Computed values

monoclinic cerium indium chloride (CeIn3Cl6) (P2_1/c, monoclinic) | r2SCAN+U | V/N 32.7 A^3/atom
beta-gallium oxide, pair made of a nitrogen-on-oxygen substitution and the lithium interstitial (N_O–Li_i) | HSE (remark: shallow levels aren't counted) | highest stable charge state 2 e | lowest stable charge state 0 e
trigonal silver strontium oxide (Ag2SrO2) (P-3m1, trigonal) | GGA-PBEsol | density of states within about 0.2 eV of the Fermi energy 0.489 states/eV per atom | VRH shear modulus G 29.07 GPa | VRH-averaged elastic modulus E 79.38 GPa | elastic modulus C11 136.3 GPa | elastic modulus C12 67.68 GPa | elastic modulus C13 89.33 GPa
trigonal ditantalum nitride (Ta2N) (P-31m, trigonal) | r²SCAN | R at λ = 450 nm 48 % | R at λ = 550 nm 53 % | R at λ = 633 nm 52 % | R at λ = 650 nm 53 %
monoclinic aluminum iridium chloride (AlIrCl6) (C2, monoclinic) | r2SCAN+rVV10 | convex hull distance ΔE_hull 0.0 meV per atom | crystal binding energy relative to isolated atoms 3.72 eV atom⁻¹ | density 4.07 g/cm3 | ΔHf (incl. SOC) -1.325 eV atom⁻¹
strontiofluorite (strontium fluoride) | r2SCAN shifted to the HSE06 gap | zero-frequency electronic refractive index 1.46 | ε∞ 2.13 | n(589 nm) 1.47 | Abbe number Vd 110 | E_onset (direct absorption, α = 1/μm) 9.12 eV | computed offset of the absorption onset above the band gap 0.10 eV [observed: refractive index = 1.4367 (at 656.2 nm, 288 K), electronic permittivity = 2.07 (fluorite, 80 K)]
P63/mmc Mo2GaC(10-10) on I41/amd LuPO4(100) | r2SCAN+rVV10 with HSE06 band edges (remark: this method failed a lab check: a barrier's change between two metals on one substrate) | n-type Schottky barrier 3.56 eV | p-type Schottky barrier 4.73 eV
tetragonal lithium hexafluorogermanate (Li2GeF6) (P4_2/mnm, tetragonal), germanium interstitial (Ge_i), optimal growth conditions for forming the defect | r2SCAN with HSE06 band edges (remark: further charges may be stable) | midgap formation energy 2.04 eV
monoclinic Mg2GeSiN4 (Pc, monoclinic) | r2SCAN+rVV10 | shear modulus of elasticity 101 GPa | Young's modulus E 255 GPa
triclinic AlInCu2Se2S2 (P1, triclinic) | r²SCAN | absolute value of eQV_zz/h at the aluminum nucleus 1.62 MHz | max. NQR freq. (Al) 0.451 MHz
orthorhombic magnesium zinc fluoride (MgZnF4) (Pnc2, orthorhombic) | r²SCAN | centre of the most intense infrared absorption band 431 cm-1 | band strength A of the most intense IR absorption 311 km/mol | combined IR intensity of all vibrational modes 1496 km/mol | maximum polar-mode LO frequency ωLO 580 cm-1
monoclinic Ca2MgB2O6 (C2/m, monoclinic) | r²SCAN | V/N 10.3 A^3/atom